{"formula": "HoCoGe2", "sg": "Cmcm", "xc": "r²SCAN", "ρλ along the worst axis [×10⁻¹⁶ Ω m²]": 40.2}
{"formula": "Y2MgAu3Al4", "sg": "P-4m2, #115", "xc": "r²SCAN", "ρλ along the worst axis [×10⁻¹⁶ Ω m²]": 19.7}